First-principles data

1. Sn7Ge3PbSi (P3m1, #156), at a pressure of 1.5 GPa: r²SCAN+SOC mean atomic volume 30.3 Å3/atom
2. RhGeTe3 (R-3, #148), O_Te defect, under the most favorable growth conditions for the defect: r²SCAN+rVV10 with HSE06 band edges energy of formation for net charge 0 with the electron chemical potential at the VBM 2.98 eV, energy of formation for net charge -1 with the electron chemical potential at the VBM 3.38 eV, energy of formation for net charge -2 with the electron chemical potential at the VBM 4.11 eV
3. LiBa5Nb4O15 (R-3m): r²SCAN shear modulus G 70.9 GPa, elastic modulus (E) 180 GPa, Poisson ratio (ν) 0.27, theoretical density 6.23 g/cc, bulk modulus 132 GPa, universal anisotropy index A^U 0.27
4. YK2RbCl6 (R3, #146): r²SCAN+rVV10 mean atomic volume 33.2 Å3/atom
5. Sn3In4O12 (P-1, #2): r²SCAN highest infrared-active longitudinal optical mode frequency 714 1/cm
6. Cd2Pb4Se5Te (P-3m1, #164), (0001) plane strained biaxially by -0.75%: PBEsol strain energy 0.768 meV per atom, average in-plane normal stress (+ tensile, − compressive) -0.611 GPa
7. HfCr3CN3 (P4/mmm, #123): PET-OMat-S (machine-learned potential) (remark: without LO-TO splitting) maximum zone-center phonon frequency (no LO-TO splitting) 720 1/cm
8. Sc4As3Se (Pm-3m): HSE06 K0 94 GPa
9. terbium(0001) with a trinickel boride (011) overlayer: r²SCAN+rVV10 work of separation per unit area 4.29 J/m2, minimum interfacial distance 2.44 Å, contact potential Vc 1.50 eV
10. ordered MgBr0.5Cl1.5 (R-3m, #166), Cl_i defect: r²SCAN+rVV10 with HSE06 band edges ZPL position for electron capture by a center of charge 0 4.01 eV, Franck–Condon shift for electron capture at charge 0 1.77 eV, peak emission energy Eem for electron capture at charge 0 (if radiative) 2.23 eV, FWHM at 300 K of the luminescence from electron capture by a centre of charge 0 0.77 eV
11. Ga3Zn8Sr3 (C2/m, #12): r²SCAN mean Sr Bader volume 18.4 Å3, mean Zn Bader volume 19.4 Å3, mean Ga Bader volume 23.0 Å3
12. AlAgSeS (Cc, #9), (11-1) surface plane, top layer Se, then Al, from the bulk band edges: r²SCAN conduction band minimum below the vacuum level 4.11 eV
13. O'3-NiNaO2 (C2/m, #12): r²SCAN isotropic modulus of rigidity 81.0 GPa, orientation-averaged Young's modulus 202 GPa, isotropic Poisson's ratio 0.245, C11 219 GPa, C12 84.9 GPa, C13 63.3 GPa
14. SnRaCl6 (R-3, #148): HSE06+BSE lowest direct exciton binding energy 1.429 eV, lowest dipole-allowed exciton energy 3.175 eV, index of refraction at 589 nm (excitons included) 1.959
15. FePO4 (Pc, #7): r²SCAN+U magnetic moment per atom 0.00 Bohr magnetons per atom
16. a-Al2O3-SiO2-La2O3-Y2O3 (37.4 mol% SiO2, 12.2 mol% La2O3 and 9.8 mol% Y2O3, balance Al2O3): a learned potential mass per unit volume 3.681 g/cc, total atom concentration 74.98 atoms/nm³, mean coordination of the cations 4.928